formula & space group & method & remark & result \\
\hline
La₃Mg₂Au₃In & Amm2, #38 & r2SCAN & - & 11 component of the elastic stiffness tensor in Voigt notation 91.6 GPa; 12 component of the elastic stiffness tensor in Voigt notation 62.0 GPa; 13 component of the elastic stiffness tensor in Voigt notation 60.7 GPa; 22 component of the elastic stiffness tensor in Voigt notation 91.0 GPa; 23 component of the elastic stiffness tensor in Voigt notation 44.4 GPa; 33 component of the elastic stiffness tensor in Voigt notation 93.1 GPa \\
SrMgAg₂Ge & Imm2, #44 & r2SCAN & - & 11 component of the elastic stiffness tensor in Voigt notation 72.2 GPa; 12 component of the elastic stiffness tensor in Voigt notation 26.1 GPa; 13 component of the elastic stiffness tensor in Voigt notation 53.3 GPa; 22 component of the elastic stiffness tensor in Voigt notation 96.7 GPa; 23 component of the elastic stiffness tensor in Voigt notation 44.9 GPa; 33 component of the elastic stiffness tensor in Voigt notation 76.6 GPa \\
CaPd₃Bi₂ & C2/m, #12 & r2SCAN & - & 44 component of the elastic stiffness tensor in Voigt notation 13.3 GPa; 55 component of the elastic stiffness tensor in Voigt notation 17.9 GPa; 66 component of the elastic stiffness tensor in Voigt notation 12.4 GPa; 15 component of the elastic stiffness tensor in Voigt notation -7.4 GPa; 25 component of the elastic stiffness tensor in Voigt notation -17.2 GPa; 35 component of the elastic stiffness tensor in Voigt notation 7.2 GPa \\
Ca₂Pd₃Au & R3̄m, #166 & r2SCAN & - & 11 component of the elastic stiffness tensor in Voigt notation 160 GPa; 12 component of the elastic stiffness tensor in Voigt notation 71.2 GPa; 13 component of the elastic stiffness tensor in Voigt notation 71.5 GPa; 33 component of the elastic stiffness tensor in Voigt notation 180 GPa; 44 component of the elastic stiffness tensor in Voigt notation 37.0 GPa; 14 component of the elastic stiffness tensor in Voigt notation 11.3 GPa \\
La3In2Ga4 & C2/m & r2SCAN & - & 11 component of the elastic stiffness tensor in Voigt notation 122 GPa; 12 component of the elastic stiffness tensor in Voigt notation 35.5 GPa; 13 component of the elastic stiffness tensor in Voigt notation 29.9 GPa; 22 component of the elastic stiffness tensor in Voigt notation 146 GPa; 23 component of the elastic stiffness tensor in Voigt notation 38.6 GPa; 33 component of the elastic stiffness tensor in Voigt notation 124 GPa \\
CuScSnS₄ & Imma, #74 & r2SCAN & - & 44 component of the elastic stiffness tensor in Voigt notation 48.1 GPa; 55 component of the elastic stiffness tensor in Voigt notation 40.8 GPa; 66 component of the elastic stiffness tensor in Voigt notation 26.1 GPa \\
Rb2Zr3OF12 & R-3m & r2SCAN & - & 11 component of the elastic stiffness tensor in Voigt notation 164 GPa; 12 component of the elastic stiffness tensor in Voigt notation 60.8 GPa; 13 component of the elastic stiffness tensor in Voigt notation 25.6 GPa; 33 component of the elastic stiffness tensor in Voigt notation 75.1 GPa; 44 component of the elastic stiffness tensor in Voigt notation 22.9 GPa; 14 component of the elastic stiffness tensor in Voigt notation -1.5 GPa \\
Ba₂Cu₃O₅ & Cmmm, #65 & r2SCAN & - & 11 component of the elastic stiffness tensor in Voigt notation 217 GPa; 12 component of the elastic stiffness tensor in Voigt notation 111 GPa; 13 component of the elastic stiffness tensor in Voigt notation 47.5 GPa; 22 component of the elastic stiffness tensor in Voigt notation 243 GPa; 23 component of the elastic stiffness tensor in Voigt notation 52.4 GPa; 33 component of the elastic stiffness tensor in Voigt notation 131 GPa \\
Ca₂MnO₃ & Immm, #71 & r2SCAN+U & - & 44 component of the elastic stiffness tensor in Voigt notation 77.0 GPa; 55 component of the elastic stiffness tensor in Voigt notation 57.2 GPa; 66 component of the elastic stiffness tensor in Voigt notation 79.0 GPa \\
V₂I₃Br & C2/m, #12 & r2SCAN+U+rVV10 & - & 11 component of the elastic stiffness tensor in Voigt notation 24.0 GPa; 12 component of the elastic stiffness tensor in Voigt notation 10.8 GPa; 13 component of the elastic stiffness tensor in Voigt notation 16.2 GPa; 22 component of the elastic stiffness tensor in Voigt notation 62.1 GPa; 23 component of the elastic stiffness tensor in Voigt notation 10.3 GPa; 33 component of the elastic stiffness tensor in Voigt notation 32.1 GPa \\
YCI & C2/m, #12 & r2SCAN+rVV10 & - & 44 component of the elastic stiffness tensor in Voigt notation 8.2 GPa; 55 component of the elastic stiffness tensor in Voigt notation 9.9 GPa; 66 component of the elastic stiffness tensor in Voigt notation 17.5 GPa; 15 component of the elastic stiffness tensor in Voigt notation -2.6 GPa; 25 component of the elastic stiffness tensor in Voigt notation 0.5 GPa; 35 component of the elastic stiffness tensor in Voigt notation 0.1 GPa \\
Ni₂RuInB & P4/mmm, #123 & r2SCAN & - & 11 component of the elastic stiffness tensor in Voigt notation 361 GPa; 12 component of the elastic stiffness tensor in Voigt notation 120 GPa; 13 component of the elastic stiffness tensor in Voigt notation 104 GPa; 33 component of the elastic stiffness tensor in Voigt notation 435 GPa; 44 component of the elastic stiffness tensor in Voigt notation 76.1 GPa; 66 component of the elastic stiffness tensor in Voigt notation 66.5 GPa \\
Na₂MnU₂(C₂O₄)₆·4H₂O & P1̄, #2 & r2SCAN+U & - & 24 component of the elastic stiffness tensor in Voigt notation 3.0 GPa; 25 component of the elastic stiffness tensor in Voigt notation -1.0 GPa; 26 component of the elastic stiffness tensor in Voigt notation -3.4 GPa; 34 component of the elastic stiffness tensor in Voigt notation 0.4 GPa; 35 component of the elastic stiffness tensor in Voigt notation -3.8 GPa; 36 component of the elastic stiffness tensor in Voigt notation -6.9 GPa \\
CaN₂ & C2/c, #15 & r2SCAN & - & 46 component of the elastic stiffness tensor in Voigt notation 22.5 GPa \\
Ni2Pt3O8 & C2/m & r2SCAN+U & - & 46 component of the elastic stiffness tensor in Voigt notation -10.7 GPa \\
C₁₄H₁₃NO₃S & P1̄, #2 & r2SCAN+rVV10 & - & 11 component of the elastic stiffness tensor in Voigt notation 20.9 GPa; 12 component of the elastic stiffness tensor in Voigt notation 3.9 GPa; 13 component of the elastic stiffness tensor in Voigt notation 9.3 GPa; 22 component of the elastic stiffness tensor in Voigt notation 30.3 GPa; 23 component of the elastic stiffness tensor in Voigt notation 7.2 GPa; 33 component of the elastic stiffness tensor in Voigt notation 24.7 GPa \\
PdSe2 & P21/c & r2SCAN+rVV10 & - & 44 component of the elastic stiffness tensor in Voigt notation 49.1 GPa; 55 component of the elastic stiffness tensor in Voigt notation 21.2 GPa; 66 component of the elastic stiffness tensor in Voigt notation 10.4 GPa; 15 component of the elastic stiffness tensor in Voigt notation -4.8 GPa; 25 component of the elastic stiffness tensor in Voigt notation 6.6 GPa; 35 component of the elastic stiffness tensor in Voigt notation -44.3 GPa \\
TiBr2F & Immm & r2SCAN+U+rVV10 & - & 44 component of the elastic stiffness tensor in Voigt notation 10.0 GPa; 55 component of the elastic stiffness tensor in Voigt notation 13.4 GPa; 66 component of the elastic stiffness tensor in Voigt notation 18.8 GPa \\
gamma-PbGe₄O₉ & - & r2SCAN & - & 44 component of the elastic stiffness tensor in Voigt notation 53.1 GPa; 55 component of the elastic stiffness tensor in Voigt notation 66.5 GPa; 66 component of the elastic stiffness tensor in Voigt notation 35.5 GPa; 15 component of the elastic stiffness tensor in Voigt notation -5.3 GPa; 25 component of the elastic stiffness tensor in Voigt notation -14.4 GPa; 35 component of the elastic stiffness tensor in Voigt notation -5.6 GPa \\
Cu₂CdGeTeS₃ & Cm, #8 & r2SCAN & - & 44 component of the elastic stiffness tensor in Voigt notation 36.5 GPa; 55 component of the elastic stiffness tensor in Voigt notation 37.3 GPa; 66 component of the elastic stiffness tensor in Voigt notation 17.0 GPa; 15 component of the elastic stiffness tensor in Voigt notation -0.1 GPa; 25 component of the elastic stiffness tensor in Voigt notation 0.3 GPa; 35 component of the elastic stiffness tensor in Voigt notation 0.9 GPa \\
LaIr2SnGe & P4/nmm & r2SCAN & - & 11 component of the elastic stiffness tensor in Voigt notation 201 GPa; 12 component of the elastic stiffness tensor in Voigt notation 116 GPa; 13 component of the elastic stiffness tensor in Voigt notation 116 GPa; 33 component of the elastic stiffness tensor in Voigt notation 213 GPa; 44 component of the elastic stiffness tensor in Voigt notation 44.8 GPa; 66 component of the elastic stiffness tensor in Voigt notation 25.6 GPa \\
Sr₈RhPdAu₂ & P2/m, #10 & r2SCAN & - & 11 component of the elastic stiffness tensor in Voigt notation 37.3 GPa; 12 component of the elastic stiffness tensor in Voigt notation 16.8 GPa; 13 component of the elastic stiffness tensor in Voigt notation 17.3 GPa; 22 component of the elastic stiffness tensor in Voigt notation 33.6 GPa; 23 component of the elastic stiffness tensor in Voigt notation 19.3 GPa; 33 component of the elastic stiffness tensor in Voigt notation 32.4 GPa \\
YbRh₂Ge₂ & I4/mmm, #139 & r2SCAN & - & 11 component of the elastic stiffness tensor in Voigt notation 209 GPa; 12 component of the elastic stiffness tensor in Voigt notation 99.2 GPa; 13 component of the elastic stiffness tensor in Voigt notation 81.3 GPa; 33 component of the elastic stiffness tensor in Voigt notation 201 GPa; 44 component of the elastic stiffness tensor in Voigt notation 61.2 GPa; 66 component of the elastic stiffness tensor in Voigt notation 94.8 GPa \\
CaZnSnAs₂ & Cmc2₁, #36 & r2SCAN & - & 11 component of the elastic stiffness tensor in Voigt notation 110 GPa; 12 component of the elastic stiffness tensor in Voigt notation 28.5 GPa; 13 component of the elastic stiffness tensor in Voigt notation 19.9 GPa; 22 component of the elastic stiffness tensor in Voigt notation 66.7 GPa; 23 component of the elastic stiffness tensor in Voigt notation 33.5 GPa; 33 component of the elastic stiffness tensor in Voigt notation 81.1 GPa \\
C₆H₁₈SSi₂ & C2/c, #15 & r2SCAN+rVV10 & - & 46 component of the elastic stiffness tensor in Voigt notation -0.5 GPa \\
Au₂InAl₃ & P4̄m2, #115 & r2SCAN & - & 11 component of the elastic stiffness tensor in Voigt notation 161 GPa; 12 component of the elastic stiffness tensor in Voigt notation 70.1 GPa; 13 component of the elastic stiffness tensor in Voigt notation 90.1 GPa; 33 component of the elastic stiffness tensor in Voigt notation 144 GPa; 44 component of the elastic stiffness tensor in Voigt notation 43.6 GPa; 66 component of the elastic stiffness tensor in Voigt notation 28.5 GPa \\
Ba₄AsS₂ & Cmcm, #63 & r2SCAN+rVV10 & - & 11 component of the elastic stiffness tensor in Voigt notation 70.3 GPa; 12 component of the elastic stiffness tensor in Voigt notation 24.8 GPa; 13 component of the elastic stiffness tensor in Voigt notation 19.6 GPa; 22 component of the elastic stiffness tensor in Voigt notation 50.8 GPa; 23 component of the elastic stiffness tensor in Voigt notation 24.4 GPa; 33 component of the elastic stiffness tensor in Voigt notation 52.3 GPa \\
BiRuO₄ & P2₁/c, #14 & r2SCAN & elastically unstable & 46 component of the elastic stiffness tensor in Voigt notation -18.0 GPa \\
MgTaNi₂ & P4/mmm, #123 & r2SCAN & - & 11 component of the elastic stiffness tensor in Voigt notation 153 GPa; 12 component of the elastic stiffness tensor in Voigt notation 106 GPa; 13 component of the elastic stiffness tensor in Voigt notation 113 GPa; 33 component of the elastic stiffness tensor in Voigt notation 184 GPa; 44 component of the elastic stiffness tensor in Voigt notation 94.4 GPa; 66 component of the elastic stiffness tensor in Voigt notation 50.8 GPa \\
Pd₂Pt₂Cu₅ & P1̄, #2 & r2SCAN & - & 45 component of the elastic stiffness tensor in Voigt notation -6.8 GPa; 46 component of the elastic stiffness tensor in Voigt notation -21.2 GPa; 56 component of the elastic stiffness tensor in Voigt notation -3.3 GPa \\
BaCu2SiSe3S & P1 & r2SCAN+rVV10 & - & 11 component of the elastic stiffness tensor in Voigt notation 91.7 GPa; 12 component of the elastic stiffness tensor in Voigt notation 36.1 GPa; 13 component of the elastic stiffness tensor in Voigt notation 21.0 GPa; 22 component of the elastic stiffness tensor in Voigt notation 73.0 GPa; 23 component of the elastic stiffness tensor in Voigt notation 21.3 GPa; 33 component of the elastic stiffness tensor in Voigt notation 51.0 GPa \\
Sc₃As₂ & Pnma, #62 & r2SCAN & - & 11 component of the elastic stiffness tensor in Voigt notation 181 GPa; 12 component of the elastic stiffness tensor in Voigt notation 49.9 GPa; 13 component of the elastic stiffness tensor in Voigt notation 63.1 GPa; 22 component of the elastic stiffness tensor in Voigt notation 164 GPa; 23 component of the elastic stiffness tensor in Voigt notation 57.6 GPa; 33 component of the elastic stiffness tensor in Voigt notation 138 GPa \\